Computed values

| Crystal | Space group | Theory | Result | expt. |
|---|---|---|---|---|
| magnesium cobalt rhodium boride Mg2CoRh5B2 | P4/mbm | r2SCAN | energy above the ground-state hull 0.0 meV per atom; E_coh 5.29 eV atom⁻¹; DOS at the Fermi level 0.43 per eV per atom; bare linear specific-heat coefficient γb 10.1 mJ/(mol K²); crystallographic density Dx 8.50 g/cm3 | - |
| intermetallic Ta2Pt9Al | P4/mmm | r2SCAN | energy above the ground-state hull 57 meV per atom; E_coh 6.59 eV atom⁻¹; DOS at the Fermi level 0.54 per eV per atom; bare linear specific-heat coefficient γb 15.2 mJ/(mol K²); crystallographic density Dx 19.3 g/cm3; formation enthalpy with spin-orbit coupling -0.690 eV atom⁻¹ | - |
| cesium neodymium cadmium telluride CsNdCdTe3 | Cmcm | r²SCAN+rVV10 | CV,m at 50 K 91.2 J/(mol K); CV,m at 100 K 129.0 J/(mol K); CV,m at 200 K 144.0 J/(mol K); CV,m at 298 K 147.0 J/(mol K); CV,m at 600 K 148.8 J/(mol K); CV,m at 1000 K 149.4 J/(mol K) | - |
| stannite Cu2CdSnS4 | I-42m | r2SCAN | V(300 K) 21.42 Å³ per atom; density at 300 K 4.71 g/cm3; bulk modulus without zero-point or thermal effects 72 GPa; incompressibility at 0 K 70 GPa; incompressibility at 300 K 69 GPa; constant-pressure heat capacity at 300 K 185.6 J/(mol K) | density = 4.77 g/cm³ (tetragonal, calculated from X-ray cell) |
| Ca5Ru2N6 | C2/c | r2SCAN | energy above the ground-state hull 70 meV per atom; E_coh 4.70 eV atom⁻¹; DOS at the Fermi level 0.37 per eV per atom; bare linear specific-heat coefficient γb 11.4 mJ/(mol K²); crystallographic density Dx 4.10 g/cm3 | - |
| magnesium zinc iron oxide Mg14ZnFeO16 | Pmmm | r²SCAN+U | phonon entropy at 50 K 6 J/(mol K); phonon entropy at 100 K 54 J/(mol K); phonon entropy at 200 K 256 J/(mol K); phonon entropy at 298 K 467 J/(mol K); phonon entropy at 600 K 944 J/(mol K); phonon entropy at 1000 K 1331 J/(mol K) | - |
| cobalt platinum germanide CoPtGe | P2_1/m | r2SCAN | energy above the ground-state hull 117 meV per atom; E_coh 4.96 eV atom⁻¹; DOS at the Fermi level 0.46 per eV per atom; bare linear specific-heat coefficient γb 3.27 mJ/(mol K²); crystallographic density Dx 13.09 g/cm3; formation enthalpy with spin-orbit coupling -0.178 eV atom⁻¹ | - |
| lanthanum copper phosphide LaCu3P2 | C2/m | r2SCAN | energy above the ground-state hull 4 meV per atom; E_coh 4.43 eV atom⁻¹; DOS at the Fermi level 0.13 per eV per atom; bare linear specific-heat coefficient γb 1.86 mJ/(mol K²); crystallographic density Dx 6.60 g/cm3 | - |
| MgSiAsP | Cc | r2SCAN | phonon entropy at 50 K 8.0 J/(mol K); phonon entropy at 100 K 28.0 J/(mol K); phonon entropy at 200 K 68.0 J/(mol K); phonon entropy at 298 K 100.0 J/(mol K); phonon entropy at 600 K 164.0 J/(mol K); phonon entropy at 1000 K 213.6 J/(mol K) | - |
| FeNi2S4 | C2/m | PBEsol+DMFT | linear specific heat coefficient γ 17.108 mJ/(mol K²) | - |
| zirconium ruthenium carbide ZrRuC | P-62m | r2SCAN | energy above the ground-state hull 331 meV per atom; E_coh 6.87 eV atom⁻¹; DOS at the Fermi level 0.45 per eV per atom; bare linear specific-heat coefficient γb 3.21 mJ/(mol K²); crystallographic density Dx 8.95 g/cm3 | - |
| potassium uranium ruthenium oxide K2URuO6 | Fm-3m | r2SCAN | energy above the ground-state hull 21 meV per atom; E_coh 5.38 eV atom⁻¹; DOS at the Fermi level 0.24 per eV per atom; bare linear specific-heat coefficient γb 5.7 mJ/(mol K²); crystallographic density Dx 6.30 g/cm3; formation enthalpy with spin-orbit coupling -2.361 eV atom⁻¹ | - |